When La2Cu3Ge (Fmmm, #69) is calculated with DFT-r2SCAN, the unscreened plasma energy of the conduction electrons is 2.90 eV, the minimum unscreened plasma energy over polarizations is 2.47 eV, the position of the lowest plasmon resonance is 12.23 eV, the −Re(ε)/Im(ε) at a wavelength of 633 nm is 0.35, the solar absorptivity of the opaque material is 42 % and the T_lum (film thickness 10 nm) is 36 %.
We ran DFT-r2SCAN on Y3Ru2Cu (P4/mmm, #123) and found that its unscreened plasma energy of the conduction electrons is 4.61 eV, its minimum unscreened plasma energy over polarizations is 4.16 eV, its position of the lowest plasmon resonance is 11.67 eV, its −Re(ε)/Im(ε) at a wavelength of 633 nm is 0.05, its solar absorptivity of the opaque material is 40 % and its T_lum (film thickness 10 nm) is 28 %.
We ran DFT-r2SCAN on GaSn2 (R-3m) and found that its unscreened plasma energy of the conduction electrons is 9.72 eV, its position of the lowest plasmon resonance is 13.74 eV, its −Re(ε)/Im(ε) at a wavelength of 633 nm is 0.99, its solar absorptivity of the opaque material is 16 %, its T_lum (film thickness 10 nm) is 8 % and its spectral extent of optical hyperbolicity is 0.00 eV.
We ran DFT-r2SCAN on Ba2AgGa (P4/mmm) and found that its unscreened plasma energy of the conduction electrons is 3.65 eV, its minimum unscreened plasma energy over polarizations is 3.53 eV, its position of the lowest plasmon resonance is 9.07 eV, its −Re(ε)/Im(ε) at a wavelength of 633 nm is 0.44, its solar absorptivity of the opaque material is 40 % and its T_lum (film thickness 10 nm) is 45 %.
When La3Cu9Ga2 (Immm, #71) is calculated with DFT-r2SCAN, the unscreened plasma energy of the conduction electrons is 3.47 eV, the minimum unscreened plasma energy over polarizations is 3.08 eV, the position of the lowest plasmon resonance is 12.90 eV, the −Re(ε)/Im(ε) at a wavelength of 633 nm is 0.51, the solar absorptivity of the opaque material is 35 % and the T_lum (film thickness 10 nm) is 27 %.
When full-Heusler Pd2HfSn is calculated with DFT-r2SCAN, the unscreened plasma energy of the conduction electrons is 4.34 eV, the position of the lowest plasmon resonance is 13.27 eV, the solar absorptivity of the opaque material is 50 %, the T_lum (film thickness 10 nm) is 29 % and the average interband dielectric loss factor ε″ over the 800–2500 nm band is 15.
We ran DFT-r2SCAN on FeNi6Pd (P4/mmm, #123) and found that its unscreened plasma energy of the conduction electrons is 6.07 eV, its minimum unscreened plasma energy over polarizations is 5.80 eV, its −Re(ε)/Im(ε) at a wavelength of 633 nm is 0.50, its solar absorptivity of the opaque material is 28 %, its T_lum (film thickness 10 nm) is 17 % and its spectral extent of optical hyperbolicity is 0.00 eV.
When CaNi2P2 (P4/nmm, #129) is calculated with DFT-r2SCAN, the unscreened plasma energy of the conduction electrons is 4.22 eV, the minimum unscreened plasma energy over polarizations is 3.22 eV, the position of the lowest plasmon resonance is 18.21 eV, the −Re(ε)/Im(ε) at a wavelength of 633 nm is 0.43, the solar absorptivity of the opaque material is 42 % and the T_lum (film thickness 10 nm) is 44 %.
When Sr5Au3 (I4/mcm, #140) is calculated with DFT-r2SCAN, the unscreened plasma energy of the conduction electrons is 2.30 eV, the minimum unscreened plasma energy over polarizations is 2.11 eV, the position of the lowest plasmon resonance is 7.92 eV, the −Re(ε)/Im(ε) at a wavelength of 633 nm is 1.1, the solar absorptivity of the opaque material is 34 % and the T_lum (film thickness 10 nm) is 46 %.
When HfTaN (P3m1, #156) is calculated with DFT-r2SCAN, the unscreened plasma energy of the conduction electrons is 3.59 eV, the minimum unscreened plasma energy over polarizations is 3.29 eV, the position of the lowest plasmon resonance is 20.17 eV, the solar absorptivity of the opaque material is 46 %, the T_lum (film thickness 10 nm) is 25 % and the spectral extent of optical hyperbolicity is 0.00 eV.
When TaNb3In2C2 (P3m1) is calculated with DFT-r2SCAN, the unscreened plasma energy of the conduction electrons is 4.27 eV, the minimum unscreened plasma energy over polarizations is 3.10 eV, the position of the lowest plasmon resonance is 17.65 eV, the solar absorptivity of the opaque material is 48 %, the T_lum (film thickness 10 nm) is 24 % and the spectral extent of optical hyperbolicity is 0.00 eV.
We ran DFT-r2SCAN on Sc5Pd4In (P4/mmm, #123) and found that its unscreened plasma energy of the conduction electrons is 5.35 eV, its minimum unscreened plasma energy over polarizations is 4.68 eV, its position of the lowest plasmon resonance is 11.17 eV, its −Re(ε)/Im(ε) at a wavelength of 633 nm is 0.43, its solar absorptivity of the opaque material is 42 % and its T_lum (film thickness 10 nm) is 48 %.
We ran DFT-r2SCAN on VPt5P (P4/mmm, #123) and found that its unscreened plasma energy of the conduction electrons is 3.41 eV, its minimum unscreened plasma energy over polarizations is 3.09 eV, its position of the lowest plasmon resonance is 22.45 eV, its solar absorptivity of the opaque material is 43 %, its T_lum (film thickness 10 nm) is 14 % and its spectral extent of optical hyperbolicity is 0.00 eV.
When MnNi6As (P4/mmm, #123) is calculated with DFT-r2SCAN, the unscreened plasma energy of the conduction electrons is 4.19 eV, the minimum unscreened plasma energy over polarizations is 4.14 eV, the position of the lowest plasmon resonance is 17.20 eV, the −Re(ε)/Im(ε) at a wavelength of 633 nm is 0.19, the solar absorptivity of the opaque material is 36 % and the T_lum (film thickness 10 nm) is 17 %.
When NbMoC (Fdd2, #43) is calculated with DFT-r2SCAN, the unscreened plasma energy of the conduction electrons is 4.11 eV, the minimum unscreened plasma energy over polarizations is 3.47 eV, the position of the lowest plasmon resonance is 23.22 eV, the solar absorptivity of the opaque material is 41 %, the T_lum (film thickness 10 nm) is 19 % and the spectral extent of optical hyperbolicity is 0.00 eV.
We ran DFT-r2SCAN on Cu3Ag (C2/m) and found that its unscreened plasma energy of the conduction electrons is 8.41 eV, its minimum unscreened plasma energy over polarizations is 8.30 eV, its −Re(ε)/Im(ε) at a wavelength of 633 nm is 1.8, its solar absorptivity of the opaque material is 18 %, its T_lum (film thickness 10 nm) is 44 % and its spectral extent of optical hyperbolicity is 0.00 eV.
We ran DFT-r2SCAN on Y5Ru2Bi (I4/mcm, #140) and found that its unscreened plasma energy of the conduction electrons is 2.43 eV, its minimum unscreened plasma energy over polarizations is 2.32 eV, its position of the lowest plasmon resonance is 12.17 eV, its solar absorptivity of the opaque material is 45 %, its T_lum (film thickness 10 nm) is 25 % and its spectral extent of optical hyperbolicity is 0.00 eV.
When Hf2MoCo (P4/mmm) is calculated with DFT-r2SCAN, the unscreened plasma energy of the conduction electrons is 4.61 eV, the minimum unscreened plasma energy over polarizations is 4.07 eV, the position of the lowest plasmon resonance is 13.93 eV, the solar absorptivity of the opaque material is 40 %, the T_lum (film thickness 10 nm) is 24 % and the spectral extent of optical hyperbolicity is 0.00 eV.
We ran DFT-r2SCAN on HfAlSi (Cmcm, #63) and found that its unscreened plasma energy of the conduction electrons is 5.00 eV, its minimum unscreened plasma energy over polarizations is 4.25 eV, its position of the lowest plasmon resonance is 17.53 eV, its solar absorptivity of the opaque material is 45 %, its T_lum (film thickness 10 nm) is 20 % and its spectral extent of optical hyperbolicity is 0.00 eV.
When Cs2Hg2SnCl4 (I4/mmm, #139) is calculated with r²SCAN+rVV10, the unscreened plasma energy of the conduction electrons is 1.75 eV, the minimum unscreened plasma energy over polarizations is 0.43 eV, the position of the lowest plasmon resonance is 2.33 eV, the transparency bandwidth above the plasmon resonance is 0.12 eV, the solar absorptivity of the opaque material is 64 % and the T_lum (film thickness 10 nm) is 95 %.
When TiV3W2 (P-3m1, #164) is calculated with DFT-r2SCAN, the unscreened plasma energy of the conduction electrons is 2.80 eV, the minimum unscreened plasma energy over polarizations is 2.31 eV, the position of the lowest plasmon resonance is 21.25 eV, the solar absorptivity of the opaque material is 38 %, the T_lum (film thickness 10 nm) is 13 % and the spectral extent of optical hyperbolicity is 0.00 eV.
We ran DFT-r2SCAN on Sc6BiP2S3 (C2/m) and found that its unscreened plasma energy of the conduction electrons is 3.32 eV, its minimum unscreened plasma energy over polarizations is 2.34 eV, its position of the lowest plasmon resonance is 18.08 eV, its solar absorptivity of the opaque material is 57 %, its T_lum (film thickness 10 nm) is 46 % and its spectral extent of optical hyperbolicity is 0.00 eV.
We ran DFT-r2SCAN on Sr2Zn3Al5 (Ibam) and found that its unscreened plasma energy of the conduction electrons is 5.08 eV, its minimum unscreened plasma energy over polarizations is 4.87 eV, its position of the lowest plasmon resonance is 12.62 eV, its solar absorptivity of the opaque material is 40 %, its T_lum (film thickness 10 nm) is 22 % and its spectral extent of optical hyperbolicity is 0.00 eV.
When Y3Pd5 (Cmcm) is calculated with DFT-r2SCAN, the unscreened plasma energy of the conduction electrons is 3.43 eV, the minimum unscreened plasma energy over polarizations is 3.03 eV, the position of the lowest plasmon resonance is 10.79 eV, the −Re(ε)/Im(ε) at a wavelength of 633 nm is 0.03, the solar absorptivity of the opaque material is 44 % and the T_lum (film thickness 10 nm) is 30 %.